Computed values

At the r2SCAN level, LiZn13 in Fm-3c shows a compression modulus of 81 GPa.
At the HSEsol level, LiIn in Fd-3m shows a compression modulus of 43 GPa. In the lab, it shows a bulk modulus of 39 GPa (NaTl type).
According to r2SCAN, AlFeCo2 in #123 has a compression modulus of 202 GPa.
According to r2SCAN, BaAl2O4 in P6322 has a compression modulus of 94 GPa.
At the PET-OMat-S (machine-learned potential) level, BiCdSr2Sb in #36 shows a compression modulus of 27 GPa.
At the r2SCAN level, VTiCP in #164 shows a compression modulus of 215 GPa.
At the r2SCAN level, Al4YSr in #216 shows a compression modulus of 67 GPa.
At the r2SCAN level, SnPd4ScLuGe in #123 shows a compression modulus of 134 GPa.
According to r2SCAN, Ir5Rh3Sb8Se6S2 in #1 has a compression modulus of 135 GPa.
According to r2SCAN, Zn3BeSe4 in P-43m has a compression modulus of 68 GPa.
According to r2SCAN, TlAlAu2Ti2 in #115 has a compression modulus of 121 GPa.
According to WC, SnNa2I4 in #65 has a compression modulus of 11 GPa.
According to r2SCAN+rVV10, Cs4GeSiS6 in Cm has a compression modulus of 19 GPa.
According to r2SCAN, Au2Mg5Y in #71 has a compression modulus of 61 GPa.
According to HSE06, Al3In3Y2 in #47 has a compression modulus of 66 GPa.
According to PBEsol, Nb3AlC2 in P63/mmc has a compression modulus of 215 GPa.